formula  symmetry  theory  vibrational entropy (50 K) [J/(mol K)]  vibrational entropy (100 K) [J/(mol K)]  vibrational entropy (200 K) [J/(mol K)]  vibrational entropy (298 K) [J/(mol K)]  vibrational entropy (600 K) [J/(mol K)]  vibrational entropy (1000 K) [J/(mol K)]
SrMgIn₃  I-4m2  DFT-r2SCAN  38.5  95.0  170.5  218.0  304.0  367.0
sodium yttrium orthosilicate (NaYSiO4)  Pnma  DFT-r2SCAN  5.6  28.0  79.8  125.3  225.4  308.7
Pb2WO5  C2/m  DFT-r2SCAN  46.4  103.2  188.0  248.0  371.2  468.0
Mg₁₄ZnMnO₁₆  Pmmm  r2SCAN+U  6  54  259  467  947  1334
K₂PbP₄O₁₂  I-4  DFT-r2SCAN  48  131  276  391  648  866
Cs₂SrPuO₆  Fm-3m  DFT-r2SCAN  37  106  218  299  460  584
CoFeGe₂O₆  C2/c  r2SCAN+U  9  41  117  184  331  451
ZnMnTeO₆  P-31c  r2SCAN+U  8.1  33.3  92.7  148.5  278.1  386.1